r2SCAN with HSE06 band edges run on low clinoenstatite MgSiO3, magnesium-site nickel (Ni_{Mg}), site 4e at 0.25 0.65 0.47, in the growth that favours it most (remark: further charges may be stable) finished: formation energy E_f of the defect with charge 0 for a Fermi level at the top of the valence band = 0.21 eV, formation energy E_f of the defect with charge -1 for a Fermi level at the top of the valence band = 6.55 eV, formation energy E_f of the defect with charge -2 for a Fermi level at the top of the valence band = 12.88 eV
r2SCAN with HSE06 band edges run on Ca3Ge4 in P63/m, N on Ge's site, site 12i at 0.09 0.35 0.1, in the growth that favours it most (remark: further charges may be stable) finished: formation energy E_f of the defect with charge +1 for a Fermi level at the top of the valence band = 1.56 eV, formation energy E_f of the defect with charge -1 for a Fermi level at the top of the valence band = 2.78 eV